We ran r²SCAN on CrNiRh6 in P4/mmm and found that its volume of the unit cell (Z = 1) is 106.6 Å³ and its volume per atom is 13.32 Å³.

We ran GGA-PBEsol on Fe2Si in P-3m1 and found that its cell volume V (Z = 2) is 63.27 Å³.

We ran r²SCAN on rhombohedral Zn₂Ni₂NbTi₂ in R3̄m and found that its unit cell volume (hexagonal axes) is 304.7 Å³, its number of formula units Z is 3 and its volume per atom is 14.51 Å³.

When Be4Ge5Sb6Te in F-43m is calculated with HSEsol, the cell volume V is 1533 Å³ and the number of atoms in the cell is 64.

We ran GGA-PBEsol on Cu2SnSiO6 in R3 and found that its unit cell volume (hexagonal axes) is 301.6 Å³ and its number of formula units Z is 3.

When zinc-blende GaP in F-43m is calculated with HSE, the unit cell volume is 163.2 Å³ and the number of atoms in the cell is 8.

When tetragonal Cd₄S₂SeTe in I4̄2m is calculated with GGA-PBEsol, the unit cell volume is 443.4 Å³ and the number of atoms in the cell is 16.

When triclinic C₁₆H₁₄INS in P1̄ is calculated with r2SCAN+rVV10, the volume of the conventional unit cell (Z = 2) is 717.4 Å³.

We ran PET-OMAD-S (machine-learned potential) on Ir7In in Fm-3m and found that its unit cell volume (Z = 4) is 467.0 Å³.

When hexagonal Co₃Ir in P6̄m2 is calculated with GGA-PBEsol, the unit cell volume is 46.21 Å³ and the number of atoms in the cell is 4.

When rhombohedral Al₈PAs₆Sb in R3m is calculated with GFN1-xTB (tight binding), the volume of the unit cell (hexagonal axes) is 1058 Å³, the number of atoms in the cell is 48 and the volume per atom is 22.04 Å³.

We ran PET-OMat-S (machine-learned potential) on sphalerite (ZnS) and found that its unit cell volume (Z = 4) is 161.7 Å³ and its volume per atom is 20.21 Å³.